{"compound": "Mg2ZnCd5O8", "space_group": "Pm", "method": "PBEsol", "cell volume [Å³]": 231.9, "number of formula units Z": 1, "volume per atom [Å³]": 14.49}
{"compound": "MnNi2Sn2", "space_group": "P-3m1", "method": "r2SCAN", "cell volume [Å³]": 82.85, "number of atoms in the cell": 5}
{"compound": "Ga3Sn", "space_group": "Cm", "method": "BLYP", "cell volume [Å³]": 212.1, "number of atoms in the cell": 8}
{"compound": "SrAgGe3", "space_group": "I4mm", "method": "r2SCAN", "cell volume [Å³]": 219.6, "number of atoms in the cell": 10, "volume per atom [Å³]": 21.96}
{"compound": "Bi4PO4I", "space_group": "C2/m", "method": "MACE-MPA-0 (machine-learned potential)", "cell volume (20 atoms) [Å³]": 428.6}
{"compound": "CeAu2Ga2", "space_group": "I4/mmm", "method": "r2SCAN", "cell volume [Å³]": 203.2, "number of formula units Z": 2, "volume per atom [Å³]": 20.32}
{"compound": "Ni6AlSi", "space_group": "P4/mmm", "method": "HSE06", "remark": "doubtful", "cell volume (8 atoms) [Å³]": 87.29, "volume per atom [Å³]": 10.91}
{"compound": "Cs2SrV4O12", "space_group": "P4/mmm", "method": "MACE-MPA-0+D3(BJ) (machine-learned potential)", "cell volume [Å³]": 365.3, "number of atoms in the cell": 19, "volume per atom [Å³]": 19.23}
{"compound": "Ti6ZrMoC4", "space_group": "R3m", "method": "SevenNet-l3i5 (machine-learned potential)", "cell volume (hexagonal axes) [Å³]": 491.9, "number of formula units Z": 3}
{"compound": "Sc2AsTe", "space_group": "P63/mmc", "method": "PET-OMat-S (machine-learned potential)", "cell volume (Z = 2) [Å³]": 183.9}
{"compound": "Zr2Zn2Al", "space_group": "Cmmm", "method": "r2SCAN", "cell volume [Å³]": 178.1, "number of formula units Z": 2, "volume per atom [Å³]": 17.81}
{"compound": "Ni5GeAl", "space_group": "P4/mmm", "method": "HSE06", "remark": "doubtful: it relaxed to a cell whose proportions differ from the given one's by over 8%", "cell volume [Å³]": 83.69, "number of atoms in the cell": 7}
{"compound": "Ti2Ta3Nb4WS16", "space_group": "P-6m2", "method": "r2SCAN+rVV10", "cell volume (26 atoms) [Å³]": 469.8}
{"compound": "TaWMo2Si8", "space_group": "Pmmm", "method": "PET-OMat-S (machine-learned potential)", "cell volume (Z = 1) [Å³]": 166.6, "volume per atom [Å³]": 13.89}
{"compound": "Ba3BiO3Cl3", "space_group": "Pnma", "method": "r2SCAN+rVV10", "cell volume (40 atoms) [Å³]": 1007}
{"compound": "DyPtSi3", "space_group": "I4mm", "method": "r2SCAN", "cell volume (Z = 2) [Å³]": 174.1, "volume per atom [Å³]": 17.41}
{"compound": "defect chalcopyrite mercury gallium telluride", "method": "r2SCAN", "cell volume [Å³]": 457.8, "number of formula units Z": 2, "volume per atom [Å³]": 32.70}
{"compound": "TiRhGa", "space_group": "P63/mmc", "method": "r2SCAN", "cell volume (Z = 2) [Å³]": 86.98, "volume per atom [Å³]": 14.50}
{"compound": "MgBePbGeAs4", "space_group": "C2", "method": "PET-MAD-S 1.6+D3(BJ) (machine-learned potential)", "cell volume (48 atoms) [Å³]": 1140}
{"compound": "TiCo2PtAl2", "space_group": "Amm2", "method": "EAM (force field)", "remark": "doubtful: it relaxed to a cell whose proportions differ from the given one's by over 8%", "cell volume (12 atoms) [Å³]": 172.5}
{"compound": "K2LiMnH6", "space_group": "Fm-3m", "method": "r2SCAN", "cell volume (40 atoms) [Å³]": 470.0, "volume per atom [Å³]": 11.75}
{"compound": "CaPbSn2O6", "space_group": "P4/mmm", "method": "PBEsol", "cell volume [Å³]": 132.7, "number of atoms in the cell": 10}
{"compound": "Zr5Pt3", "space_group": "P-4m2", "method": "PET-MAD-S 1.6 (machine-learned potential)", "cell volume [Å³]": 153.3, "number of formula units Z": 1}
{"compound": "Ag2CO3", "space_group": "C2/m", "method": "RPBE", "cell volume (Z = 4) [Å³]": 365.0, "volume per atom [Å³]": 15.21}